crystal & space group & functional & remark & magnetic moment [μB/formula unit] \\
\hline
C15 HfCo$_2$ & Fd$\bar{3}$m & BEEF-vdW & - & 1.5 \\
La$_7$Ag$_8$IrO$_{16}$ & R$\bar{3}$m & B3LYP & - & 0.00 \\
ScTeCl & Pmmn & r2SCAN+rVV10 & - & 0.00 \\
NaBa2O & I4/mcm & r2SCAN+rVV10 & - & 0.00 \\
LaTaCuSi & P4/nmm & r2SCAN & the magnetic order is undecided & 0.00 \\
MoMn$_2$O$_6$ & P$\bar{3}$1m & HSE06 & other calculations of this phase find no net moment & 8.00 \\
MnFe$_2$Si$_3$ & Cmmm & PBEsol & - & 4.02 \\
GdCrO$_4$ & I4$_1$/amd & PBE & - & 6.0 \\
La$_2$TiNbO$_3$N$_3$ & R3 & r2SCAN & - & 0.00 \\
BaInNb$_2$N$_5$ & Pnma & r2SCAN+rVV10 & - & 0.00 \\
BeFe$_2$Si & P4/mmm & WC & other calculations of this phase find no net moment & 1.04 \\
Sr$_2$Mn$_2$ZnBi$_3$ & I4mm & PBE & another spin order may be lower & 6.89 \\
KCuO & I4$_1$/acd & HSE06 & - & 0.00 \\
Mn$_3$FeCr$_2$(PO$_4$)$_6$ & P1 & r2SCAN+U & - & 0.00 \\
Cs$_2$InPuBr$_6$ & P2$_1$/c & r2SCAN+U & - & 0.00 \\
Lu(OH)$_2$Cl & P2$_1$/m & r2SCAN+rVV10 & - & 0.00 \\
Y$_3$InO$_6$ & Ia$\bar{3}$ & r2SCAN & - & 0.00 \\
α-Mg$_3$Bi$_2$ & P$\bar{3}$m1 & r2SCAN & - & 0.00 \\
Zn(N$_3$)$_2$ & C2 & r2SCAN & - & 0.00 \\
Zr$_2$Ta$_3$Fe & P6$_3$/mmc & r2SCAN & - & 0.20 \\
Sc$_5$C & R$\bar{3}$m & r2SCAN & - & 2.35 \\
Co2NiAl4 & Cm & WC & another spin order may be lower & 0.73 \\
CoCu2In & P4mm & WC & another spin order may be lower & 0.56 \\
cubic perovskite CaFeO$_3$ & Pm$\bar{3}$m & r2SCAN & - & 3.78 \\
CoNi$_2$Cu$_2$ & P4/nmm & r2SCAN & the magnetic order is undecided & 3.11 \\
Pd$_3$BrCl$_5$ & Cm & r2SCAN+rVV10 & - & 0.00 \\
Ir$_2$W$_3$O$_{12}$ & Cmm2 & r2SCAN & - & 0.00 \\
MnTi$_3$Se$_6$ & R$\bar{3}$ & r2SCAN+rVV10 & - & 3.05 \\
Rb2MnCl2F4 & I4/mmm & r2SCAN+U & - & 0.00 \\
Mg$_2$Al$_2$S$_5$ & P$\bar{3}$m1 & HSE06 & - & 0.00 \\
CaWON$_2$ & Pna2$_1$ & rev-vdW-DF2 & - & 0.00 \\
UIr$_2$Si$_2$ & P4/nmm & PBEsol+SOC & not the ground state; doubtful & 0.76 \\